First-principles data

La2Ni4P3 (space group I-4m2, tetragonal)
functional: r2SCAN meta-GGA
frequency of the lowest Γ-point optical mode (negative values denote imaginary frequencies): 82.29 cm^-1

PtPdSe4 (space group P21/c, monoclinic), +3% biaxial strain in the (001) plane
functional: r2SCAN+rVV10
frequency of the lowest Γ-point optical mode (negative values denote imaginary frequencies): 17.21 cm^-1

LaPdGaSi (space group R3m, rhombohedral)
functional: DFT (PBEsol)
frequency of the lowest Γ-point optical mode (negative values denote imaginary frequencies): 113.9 cm^-1
ρ_ab (phonon-limited, 300 K): 25.09 uOhm cm
ρ_ph(300 K) along c: 47.73 uOhm cm
λ: 0.446
electronic mean free path ℓ at 300 K: 5.879 nm

SrMo2Si2C (space group P4/mmm, tetragonal)
functional: MACE-MPA-0 (machine-learned potential)
frequency of the lowest Γ-point optical mode (negative values denote imaginary frequencies): 114.7 cm^-1

HfIr2Ga (space group I4/mmm, tetragonal), -2.4% biaxial strain in the (001) plane, other dimensions held
functional: HSE06 hybrid DFT
frequency of the lowest Γ-point optical mode (negative values denote imaginary frequencies): 138.4 cm^-1

Ta3Ti3CN2 (space group P3m1, trigonal)
functional: PET-OMAD-S (machine-learned potential)
frequency of the lowest Γ-point optical mode (negative values denote imaginary frequencies): 53.71 cm^-1

TiTaW2 (space group F-43m, cubic)
functional: HSE06 hybrid DFT
frequency of the lowest Γ-point optical mode (negative values denote imaginary frequencies): 144.6 cm^-1

ordered In0.75Al0.25P0.25As0.75 (space group Pmm2, orthorhombic), at 4 GPa
functional: B3LYP
frequency of the lowest Γ-point optical mode (negative values denote imaginary frequencies): 49.45 cm^-1

Sb2S3 (space group Pmn21)
functional: rVV10
frequency of the lowest Γ-point optical mode (negative values denote imaginary frequencies): 25.43 cm^-1

CdZn4Se4Te (space group R3m)
functional: PET-OMat-S (machine-learned potential)
frequency of the lowest Γ-point optical mode (negative values denote imaginary frequencies): 25.26 cm^-1

Na2CdCl4 (space group Cmmm, orthorhombic), on the lattice of Na2MgCl4
functional: r2SCAN meta-GGA
frequency of the lowest Γ-point optical mode (negative values denote imaginary frequencies): 68.21 cm^-1
mean electronic dielectric constant ε_∞: 2.666
mean long-wavelength refractive index: 1.633

Cs2MoOF5 (space group I4mm), -1.2% biaxial strain in the (001) plane
functional: HSE06 hybrid DFT
frequency of the lowest Γ-point optical mode (negative values denote imaginary frequencies): 30.06 cm^-1